Computed values

Crystal, Symmetry, Theory, Result
PtAs, No. 164, r2SCAN meta-GGA, volume of the conventional unit cell (Z = 2) 77.56 Å³; volume per atom 19.39 Å³
OsCu₅AgBe₃, No. 99, DFT-LDA, volume of the conventional unit cell (Z = 1) 107.1 Å³
CuPaCl₆, No. 146, r2SCAN meta-GGA, volume of the conventional unit cell (hexagonal axes) 648.5 Å³; number of formula units Z 3; volume per atom 27.02 Å³
TiTa₂Cr, No. 123, MS1, volume of the conventional unit cell (Z = 1) 63.76 Å³; volume per atom 15.94 Å³
Ta₃W₅, No. 229, PET-OMAD-S (machine-learned potential), volume of the conventional unit cell 260.9 Å³; number of atoms in the cell 16
Nb₄WBe₂Si, No. 140, r2SCAN meta-GGA, volume of the conventional unit cell 470.4 Å³; number of formula units Z 4
diboron trioxide-I, -, HSE06 hybrid DFT, volume of the conventional unit cell (15 atoms) 142.9 Å³
Rb₂GeAs₂, No. 72, r2SCAN+rVV10, volume of the conventional unit cell (20 atoms) 658.0 Å³; volume per atom 32.90 Å³
GdTeBr, No. 59, r2SCAN+D3, volume of the conventional unit cell (Z = 2) 213.2 Å³
CoCu, P-6m2, MACE-MPA-0 (machine-learned potential), volume of the conventional unit cell 22.88 Å³; number of atoms in the cell 2
L12 La3In, Pm-3m, DFT-LDA, volume of the conventional unit cell (Z = 1) 122.1 Å³
Os2Ga5Si, Fmmm, r2SCAN meta-GGA, volume of the conventional unit cell 1123 Å³; number of atoms in the cell 64; volume per atom 17.54 Å³
BaIr₂As₂, No. 139, r2SCAN+rVV10, volume of the conventional unit cell 211.7 Å³; number of formula units Z 2
Ca₃Sc₄O₉, No. 146, GGA-PBEsol, volume of the conventional unit cell (hexagonal axes) 614.4 Å³; number of atoms in the cell 48
Zn₃InScO₆, No. 160, GGA-PBEsol, "volume of the conventional unit cell (hexagonal axes, Z = 3) 409.5 Å³; volume per atom 12.41 Å³"
Ag₂HgSiTeS₃, No. 8, r2SCAN+rVV10, volume of the conventional unit cell 379.8 Å³; number of atoms in the cell 16